Na2Mg3SnAs4 [Cm] was studied in r2SCAN+rVV10, where its theoretical smallest direct gap including spin–orbit coupling (SOC) equals 0.06 eV. ScPtPd$_{2}$ [P4/mmm, No. 123] (at a pressure of 5 GPa) was studied in PET-OMat-S (machine-learned potential), where its lowest zone-center optical phonon frequency (negative if imaginary) equals 127.9 cm⁻¹. WPd2 [Immm] was studied in HSE06, where its lowest zone-center optical phonon frequency (negative if imaginary) equals 119.3 cm⁻¹. Within r2SCAN+rVV10, Nb$_{3}$I$_{7}$Cl [P3m1, No. 156] is found to have an electron eff. mass (ab plane) of 4.0 m_0. Within r²SCAN, Y$_{6}$Ag$_{5}$ [Immm, No. 71] is found to have an unscreened Drude plasma energy of 3.16 eV, a minimum unscreened plasma energy over polarizations of 2.41 eV, a lowest bulk plasmon energy of 11.47 eV, a plasmonic quality factor −ε$_{1}$/ε$_{2}$ at 633 nm of 0.55, a solar energy absorption of an opaque layer of 39 % and a visible light transmittance of a 10 nm film of 49 %. HgF2 [P42/mnm] was studied in r²SCAN, where its net magnetization equals 0.00 μB/atom. Within r2SCAN with HSE06 band edges, interstitial H in Zn2GaO2N [Cmc21] is found to have a (+/0) donor level above the valence band of 2.61 eV and a donor ionization energy (+/0) of 0.03 eV. Within r2SCAN+rVV10, Ca$_{2}$ZnSb$_{2}$ [Cmc2$_{1}$, No. 36] is found to have a C11 of 106 GPa, a C12 of 35.3 GPa, a C13 of 29.6 GPa, a C22 of 78.7 GPa, a C23 of 26.6 GPa and a C33 of 37.5 GPa. Ba$_{12}$Zn$_{6}$In [Im$\bar{3}$, No. 204] was studied in r²SCAN, where its C11 equals 23.9 GPa, its C12 equals 9.3 GPa and its C44 equals 8.0 GPa. Hf2Zr2Se7Te [Pm] (+1.5% uniaxial strain along [100]) was studied in MACE-MPA-0+D3(BJ) (machine-learned potential), where its average volume per atom equals 25.3 A^3/atom. LaSnF5 [C2/c] was studied in r²SCAN, where its principal component of the electric field gradient at the lanthanum site equals 14.0 ×10²¹ V/m², its EFG asymmetry (La) equals 0.53, its absolute value of the nuclear quadrupole coupling constant of lanthanum equals 69.8 MHz, its max. NQR freq. (La) equals 14.5 MHz, its principal component of the electric field gradient at the tin site equals -19.0 ×10²¹ V/m² and its EFG asymmetry (Sn) equals 0.39. Within r2SCAN+U+rVV10, CsPuVI6 [P312] is found to have a local magnetic moment on Pu of 4.94 μ_B, a local magnetic moment on V of 2.70 μ_B and a local magnetic moment on I of -0.03 μ_B.